Simulation summary

- ordered MgSe$_{0.2}$S$_{0.8}$ in C2/m, no. 12, temperature: 300, grain: 20: HSE06 lattice thermal conductivity in its best direction at 300 K by the Boltzmann equation in HSE06 6.75 W/(m K), mean lattice thermal conductivity with one isotope of each element at 300 K by the Boltzmann equation in HSE06 5.46 W/(m K), share of the heat-carrying phonons' scattering that is by four-phonon collisions at 300 K by the Boltzmann equation in HSE06 11.6 %, free path beyond which half of the heat is carried at 300 K by the Boltzmann equation in HSE06 24.7 nm, lattice thermal conductivity along a at 300 K by the Boltzmann equation in HSE06 5.12 W/(m K), lattice thermal conductivity along b at 300 K by the Boltzmann equation in HSE06 6.75 W/(m K)